DFT results

[Boltzmann equation in r²SCAN] Al₆C₃N₂ (No. 166) (remark: without scattering by electrons): max-to-min anisotropy ratio of the phonon thermal conductivity at 300 K from r²SCAN BTE calculations = 1.64, smallest eigenvalue of the κ_L tensor at 300 K (r2SCAN-BTE) = 27.33 W/mK, avg. lattice thermal conductivity (LTC) at 300 K with the r2SCAN meta-GGA = 39.01 W/mK
[Boltzmann equation in r²SCAN+rVV10] HgGaSbTe (R3m) (remark: without scattering by electrons): max-to-min anisotropy ratio of the phonon thermal conductivity at 300 K from r²SCAN BTE calculations = 1.80, smallest eigenvalue of the κ_L tensor at 300 K (r2SCAN-BTE) = 1.23 W/mK, lattice thermal conductivity (κ_xx + κ_yy + κ_zz)/3 at 300 K (r2SCAN, BTE) = 1.88 W/mK, average lattice thermal conductivity at 300 K for a grain size of 50 nm (r2SCAN+rVV10) = 1.3 W/mK
[Boltzmann equation in r²SCAN] NiTeO₄ (No. 14) (remark: without scattering by spins): max-to-min anisotropy ratio of the phonon thermal conductivity at 300 K from r²SCAN BTE calculations = 1.62, smallest eigenvalue of the κ_L tensor at 300 K (r2SCAN-BTE) = 15.61 W/mK, avg. lattice thermal conductivity (LTC) at 300 K with the r2SCAN meta-GGA = 19.04 W/mK
[Boltzmann equation in r²SCAN] FeCrTeO₆ (No. 102) (remark: without scattering by spins): max-to-min anisotropy ratio of the phonon thermal conductivity at 300 K from r²SCAN BTE calculations = 1.08, lowest directional κ_L at 300 K (r2SCAN) = 20.32 W/mK, lattice thermal conductivity (κ_xx + κ_yy + κ_zz)/3 at 300 K (r2SCAN, BTE) = 20.84 W/mK
[Boltzmann equation in r²SCAN] Cu₂SiTe₃ (No. 9): max-to-min anisotropy ratio of the phonon thermal conductivity at 300 K from r²SCAN BTE calculations = 1.06, smallest eigenvalue of the κ_L tensor at 300 K (r2SCAN-BTE) = 6.09 W/mK, mean ratio of phonon line width to phonon frequency at 300 K (DFT-BTE, r2SCAN) = 1.28 %, lattice thermal conductivity (κ_xx + κ_yy + κ_zz)/3 at 300 K (r2SCAN, BTE) = 6.23 W/mK, average lattice thermal conductivity at 300 K for a grain size of 20 nm (r2SCAN) = 1.54 W/mK
[Boltzmann equation in r²SCAN+rVV10] AgHg2GaTe4 (I-4) (remark: without scattering by electrons): max-to-min anisotropy ratio of the phonon thermal conductivity at 300 K from r²SCAN BTE calculations = 1.16, smallest eigenvalue of the κ_L tensor at 300 K (r2SCAN-BTE) = 0.55 W/mK, r²SCAN+rVV10 κ_l,avg at T = 300 K = 0.61 W/mK